Q: What does r2SCAN+rVV10 give for CrGeSe3 (R-3)?
A: The Pugh ratio (K/G) is 1.67, the longitudinal wave speed c_L is 3.57 km s⁻¹, the shear-wave speed c_s is 2.06 km s⁻¹, the average acoustic velocity is 2.29 km s⁻¹, the T_Debye is 242 K and the glass limit of κ_lat is 0.54 W m⁻¹ K⁻¹.

Q: What does DFT-r2SCAN give for Pt5AgAs (P4/mmm, tetragonal) (remark: metallic, and in good metals electrons carry most of the heat)?
A: The Pugh ratio (K/G) is 3.72, the longitudinal wave speed c_L is 4.07 km s⁻¹, the shear-wave speed c_s is 1.81 km s⁻¹, the average acoustic velocity is 2.04 km s⁻¹, the T_Debye is 240 K and the glass limit of κ_lat is 0.67 W m⁻¹ K⁻¹.